Simulation summary

- Bi₄GeO₇Te [Pmc2₁, no. 26]: DFT-r2SCAN volume 17.0 Å^3/atom
- Cu3Au-type MnNi₃, biaxially strained by -1.6% in the (001) plane: DFT-r2SCAN lowest Γ-point phonon frequency excluding acoustic modes (imaginary reported as negative) 214.5 cm^-1
- ordered Sr₀.₅Ca₀.₅S₃ [C2, no. 5], electrons: HSE06+SOC Seebeck coefficient S at T = 900 K and doping concentration 1e+18 cm⁻³ -722 μV/K, Seebeck coefficient S at T = 900 K and doping concentration 1e+19 cm⁻³ -525 μV/K, Seebeck coefficient S at T = 900 K and doping concentration 1e+20 cm⁻³ -332 μV/K, Seebeck coefficient S at T = 900 K and doping concentration 1e+21 cm⁻³ -166 μV/K
- scandium nickel boride (ScNi₄B₄) [P4₂/nmc, no. 137]: DFT-r2SCAN N(E_F) 0.59 per eV per atom